Compound  Space group  Theory  Volume of the conventional unit cell (12 atoms) [Å³]
W<sub>4</sub>S<sub>4</sub>Se<sub>3</sub>Te  Pm  r2SCAN+D3(BJ)  237.9